- LuNiO3 (space group Pnma): PBE+U magnetic moment 1.0 μB per formula unit
- Pt3CTe (space group P2/m): r²SCAN+rVV10 net moment per formula unit 0.00 μB
- Ti2I2BrCl (space group Pmn21): r²SCAN+U+rVV10 net magnetic moment 0.00 μB per formula unit
- VGaO4 (space group I-4): DFT-r2SCAN (remark: the magnetic order is undecided) net magnetic moment 0.00 μB/formula unit
- VNi2Li3O6 (space group C2/m): PBE+U (remark: another spin order may be lower) total spin moment 4.00 μB/formula unit
- SrMn2Al9 (space group P6/mmm): BEEF-vdW total magnetization 2.90 μB per formula unit
- GdBiO3 (space group P63/mmc): DFT-r2SCAN (remark: the magnetic order is undecided) magnetic moment 7.0 μB/formula unit
- RbCoF3 (space group Pm-3m): optB86b-vdW (remark: in its own antiferromagnetic order) magnetic moment per formula unit 0.00 μB
- Cu2MnGeTe4 (space group Fmm2): DFT-PBEsol (remark: another spin order may be lower) total magnetic moment per formula unit 4.36 μB
- MnKCsCl4 (space group P21/m): r²SCAN+U+rVV10 net magnetic moment 0.00 μB per formula unit
- pyrochlore La2Hf2O7 (space group Fd-3m): PBE0 total magnetic moment 0.00 μB/formula unit
- Li4P (space group R-3m): DFT-r2SCAN magnetic moment per formula unit 0.00 μB
- SnAgP2Se6 (space group C2): optB86b-vdW total magnetic moment 0.00 μB/formula unit
- YNaCs2Cl6 (space group Fm-3m): r²SCAN+rVV10 total spin moment per formula unit 0.00 μB
- Ga2InFe (space group P21/c): r²SCAN+rVV10 magnetic moment per formula unit 0.00 μB
- Rb2FrAs (space group Cmcm): DFT-r2SCAN magnetic moment 0.00 μB per formula unit
- MoSI (space group F-43m): HSE06+D3 net moment 0.00 μB/formula unit
- Cu2ZnO4 (space group I41/amd): DFT-HSE06 magnetic moment 0.00 μB per formula unit
- CuCs2O2 (space group P42/mbc): DFT-r2SCAN total magnetic moment per formula unit 0.00 μB
- MgCa23Ge4O32 (space group Cmmm): DFT-HSE06 net magnetic moment 0.00 μB per formula unit
- Bi2GeS4 (space group R-3m): HSE06+D3 total spin moment 0.00 μB per formula unit
- Pt5YbP (space group P4/mmm): DFT-r2SCAN magnetic moment 0.65 μB per formula unit
- NiPdPtFe3 (space group Pmm2): DFT-PBEsol (remark: another spin order may be lower) total magnetic moment per formula unit 9.92 μB
- Mn11TiZr (space group Cm): DFT-r2SCAN net moment per formula unit 0.00 μB